DFT results

Bi1 Cu3 S4 (Pmn2<sub>1</sub>, #31) was studied in G0W0 from r²SCAN, where its lifetime of electrons at 2 eV by G0W0 equals 9.0 fs, its inelastic mean free path of electrons at 2 eV by G0W0 equals 1.6 nm, its inelastic mean free path of electrons at 5 eV by G0W0 equals 0.9 nm, its lifetime of holes at 2 eV by G0W0 equals 1.5 fs and its inelastic mean free path of holes at 2 eV by G0W0 equals 0.1 nm. Within G0W0 from r²SCAN, MnP-type RuP is found to have a lifetime of electrons at 2 eV by G0W0 of 8.9 fs, an inelastic mean free path of electrons at 2 eV by G0W0 of 2.7 nm, an inelastic mean free path of electrons at 5 eV by G0W0 of 1.1 nm, a lifetime of holes at 2 eV by G0W0 of 4.7 fs and an inelastic mean free path of holes at 2 eV by G0W0 of 1.2 nm. As1 S1 Sc2 (P4/mmm, #123) was studied in G0W0 from r²SCAN, where its lifetime of electrons at 2 eV by G0W0 equals 2.9 fs, its inelastic mean free path of electrons at 2 eV by G0W0 equals 0.7 nm, its inelastic mean free path of electrons at 5 eV by G0W0 equals 0.7 nm, its lifetime of holes at 2 eV by G0W0 equals 16.4 fs and its inelastic mean free path of holes at 2 eV by G0W0 equals 9.2 nm. In1 Zn3 (Cmcm, #63) (start: r²SCAN) was studied in G0W0 from r²SCAN, where its lifetime of electrons at 2 eV by G0W0 equals 15.7 fs, its inelastic mean free path of electrons at 2 eV by G0W0 equals 19.5 nm, its lifetime of holes at 2 eV by G0W0 equals 13.6 fs, its inelastic mean free path of holes at 2 eV by G0W0 equals 17.8 nm and its inelastic mean free path of electrons at 5 eV by G0W0 equals 4.0 nm. Within G0W0 from r²SCAN, Hf4BN3 (Pm-3m) is found to have a lifetime of electrons at 2 eV by G0W0 of 10.0 fs, an inelastic mean free path of electrons at 2 eV by G0W0 of 7.6 nm, an inelastic mean free path of electrons at 5 eV by G0W0 of 1.3 nm, a lifetime of holes at 2 eV by G0W0 of 13.1 fs and an inelastic mean free path of holes at 2 eV by G0W0 of 6.9 nm. Within G0W0 from r²SCAN, Zr3InN (Pm-3m) is found to have a lifetime of electrons at 2 eV by G0W0 of 3.5 fs, an inelastic mean free path of electrons at 2 eV by G0W0 of 1.2 nm, an inelastic mean free path of electrons at 5 eV by G0W0 of 0.4 nm, a lifetime of holes at 2 eV by G0W0 of 5.4 fs and an inelastic mean free path of holes at 2 eV by G0W0 of 1.3 nm. CsCl-type ScPd was studied in G0W0 from r²SCAN, where its lifetime of electrons at 2 eV by G0W0 equals 3.37 fs, its inelastic mean free path of electrons at 2 eV by G0W0 equals 1.2 nm, its inelastic mean free path of electrons at 5 eV by G0W0 equals 0.5 nm, its lifetime of holes at 2 eV by G0W0 equals 4.6 fs and its inelastic mean free path of holes at 2 eV by G0W0 equals 3.3 nm. C2 Re1 Sc1 (P6<sub>3</sub>/mmc, #194) was studied in G0W0 from r²SCAN, where its lifetime of electrons at 2 eV by G0W0 equals 30.1 fs, its inelastic mean free path of electrons at 2 eV by G0W0 equals 12.0 nm and its inelastic mean free path of electrons at 5 eV by G0W0 equals 1.1 nm. Within G0W0 from r²SCAN, Cl1 Sc1 (R-3m, #166) is found to have a lifetime of electrons at 2 eV by G0W0 of 1.8 fs, an inelastic mean free path of electrons at 2 eV by G0W0 of 0.4 nm, an inelastic mean free path of electrons at 5 eV by G0W0 of 0.3 nm, a lifetime of holes at 2 eV by G0W0 of 1.4 fs and an inelastic mean free path of holes at 2 eV by G0W0 of 0.4 nm. Within G0W0 from r²SCAN, P1 Ti1 (Fm-3m, #225) is found to have a lifetime of electrons at 2 eV by G0W0 of 2.2 fs, an inelastic mean free path of electrons at 2 eV by G0W0 of 0.7 nm, an inelastic mean free path of electrons at 5 eV by G0W0 of 0.7 nm, a lifetime of holes at 2 eV by G0W0 of 7.7 fs and an inelastic mean free path of holes at 2 eV by G0W0 of 5.0 nm. Within G0W0 from r²SCAN, GaAl4 (R-3m) is found to have a lifetime of electrons at 2 eV by G0W0 of 16.6 fs, an inelastic mean free path of electrons at 2 eV by G0W0 of 25.0 nm, an inelastic mean free path of electrons at 5 eV by G0W0 of 4.8 nm, a lifetime of holes at 2 eV by G0W0 of 13.6 fs and an inelastic mean free path of holes at 2 eV by G0W0 of 19.2 nm. S6 Sc1 Ta2 (P-31m, #162) was studied in G0W0 from r²SCAN, where its lifetime of electrons at 2 eV by G0W0 equals 1.8 fs, its inelastic mean free path of electrons at 2 eV by G0W0 equals 0.4 nm, its inelastic mean free path of electrons at 5 eV by G0W0 equals 0.4 nm, its lifetime of holes at 2 eV by G0W0 equals 5.6 fs and its inelastic mean free path of holes at 2 eV by G0W0 equals 1.4 nm. Within G0W0 from r²SCAN, Cu1 Sc1 Si1 (P-62m, #189) is found to have a lifetime of electrons at 2 eV by G0W0 of 7.8 fs, an inelastic mean free path of electrons at 2 eV by G0W0 of 1.9 nm, an inelastic mean free path of electrons at 5 eV by G0W0 of 0.4 nm, a lifetime of holes at 2 eV by G0W0 of 7.9 fs and an inelastic mean free path of holes at 2 eV by G0W0 of 2.8 nm.